Computed values

Formula  Symmetry  Case  Functional  Remark  Result
Bi<sub>3</sub>PdZr<sub>2</sub>  P-4m2  -  HSE06  -  lowest zone-center optical phonon frequency (negative if imaginary) 49.72 1/cm
Rh2O3(II)-type indium oxide  -  -  r2SCAN  -  highest phonon frequency ω<sub>max</sub> 620 1/cm; first moment of the normalized phonon density of states 324 1/cm; Debye temperature from the mean phonon frequency 622 K; widest phononic band gap 0 1/cm; ZPE 60.3 meV per atom; c<sub>V</sub>(298 K) 0.358 J/g·K
Cu3MnV4O14  P1  -  r²SCAN+U  -  B<sub>0</sub> 66 GPa
CrH<sub>2</sub>Cl<sub>6</sub>  C2/c  -  r²SCAN+U+rVV10 shifted to the HSE06 gap  -  589 nm refractive index along an indicatrix axis inclined at 13° to a 0.73; refractive index at 589 nm for light polarized along b 2.08; n (λ = 589 nm, E at 20° to c) 2.10
InBF<sub>4</sub> (indium(I) tetrafluoroborate)  Pnma  -  r2SCAN  without LO-TO splitting  highest phonon wavenumber at q = 0 (without LO–TO splitting) 1136 1/cm
K2NaH2IO6·4H2O  P-1  -  r²SCAN+rVV10  -  first-neighbor distance r(H–O) 0.97 Å; first-neighbor distance r(I–O) 1.83 Å; first-neighbor distance r(Na–O) 2.30 Å; first-neighbor distance r(K–O) 2.65 Å
amorphous Zn73Si27 oxide  -  -  r²SCAN+rVV10  a learned potential made the glass; this method failed its lab check; its conductivities tend to be low  κ<sub>AF</sub> at 600 K 0.751 W/m-K
Sc<sub>2</sub>TeS  R3m  -  vdW-DF  doubtful: the average over energy may be far from the value at the Fermi level itself, and can even change the other way  near-Fermi-level density of states (DOS, window half-width ≈ 0.2 eV) 0.295 states/eV per atom
Co<sub>2</sub>FeB  Pnma  ε<sub>biax</sub> = +2.4% in the (010) plane  PBEsol  -  magnetization M 1.13 μ_B/atom
RbPbScCl6  P-31c  -  r²SCAN+rVV10  -  hull distance 46 meV per atom; E<sub>coh</sub> per atom 3.89 eV atom⁻¹; calculated density 3.17 g cm⁻³; energy of formation including the spin-orbit interaction -2.072 eV atom⁻¹
C5H5NO3S  P21/c  -  r²SCAN+rVV10  -  ⟨q<sub>Bader</sub>⟩(C) 0.19 e; ⟨q<sub>Bader</sub>⟩(H) 0.23 e; ⟨q<sub>Bader</sub>⟩(O) -1.40 e; ⟨q<sub>Bader</sub>⟩(N) -1.37 e; ⟨q<sub>Bader</sub>⟩(S) 3.46 e
VMgBiO<sub>5</sub>  P2<sub>1</sub>/c  hole-type charge carriers  HSE06+SOC  -  largest ratio of power factor to scattering time at 300 K 16 ×10¹⁰ W/(m K² s); largest ratio of power factor to scattering time at 600 K 21 ×10¹⁰ W/(m K² s); largest ratio of power factor to scattering time at 900 K 22 ×10¹⁰ W/(m K² s)
ZnAu<sub>2</sub>Ba<sub>6</sub>  Fmmm  -  r²SCAN+rVV10  -  V<sub>zz</sub>(Zn) 0.99 ×10²¹ V/m²; η of the EFG at Zn 0.57; Zn NQCC (absolute value) 2.91 MHz; highest pure quadrupole resonance frequency of zinc 0.826 MHz
Sr2LaCoMnO7  Cm  -  r²SCAN+U  metallic, and in good metals electrons carry most of the heat  bulk/shear modulus ratio 1.90; longitudinal speed of sound 6.52 km/s; transverse elastic wave velocity v<sub>t</sub> 3.63 km/s; mean sound velocity v<sub>m</sub> 4.04 km/s; Debye characteristic temperature 521 K; minimum lattice thermal conductivity κ<sub>min</sub> 1.4 W/m-K
C<sub>7</sub>H<sub>4</sub>N<sub>2</sub>O<sub>2</sub>Se  P2<sub>1</sub>  -  r²SCAN+rVV10 shifted to the HSE06 gap  -  direct absorption edge (α = 1 μm⁻¹) 2.80 eV; theoretical absorption threshold measured from the band-gap energy 0.11 eV; direct absorption edge (α = 10 μm⁻¹) 2.81 eV; direct absorption coefficient at 589 nm 0.00 per μm; ideal solar cell efficiency for a 0.5 μm thick absorber with direct absorption only 6.0 %
SmScGe  I4/mmm  -  r2SCAN  -  rigidity modulus 50.4 GPa; Young's modulus (Y) 123 GPa; ν 0.22; calculated density 6.15 g cm⁻³; bulk modulus B 73.7 GPa; elastic anisotropy (universal index) 0.22